Simulation summary

triclinic C$_{21}$H$_{18}$Si (P$\bar{1}$) by r2SCAN -> r2SCAN gap without the coupling 4.19 eV
orthorhombic CdCsHSe$_2$ (Cmme) by r2SCAN -> r2SCAN gap without the coupling 2.59 eV
monoclinic C$_6$H$_{13}$Cl$_2$NO$_5$ (P2$_1$) by r2SCAN -> r2SCAN gap without the coupling 4.95 eV
rhombohedral HgO$_6$Rb$_2$Se$_2$ (R$\bar{3}$m) by r2SCAN -> r2SCAN gap without the coupling 2.60 eV
monoclinic KO$_5$Sb$_3$ (P2$_1$/c) by r2SCAN -> r2SCAN gap without the coupling 3.48 eV
rhombohedral AgB$_2$Br$_8$Rb (R$\bar{3}$) by r2SCAN -> r2SCAN gap without the coupling 3.91 eV
Bi6O5F8 (P1) by r2SCAN -> r2SCAN gap without the coupling 3.43 eV
triclinic As$_2$BiS$_4$ (P1) by r2SCAN -> r2SCAN gap without the coupling 1.46 eV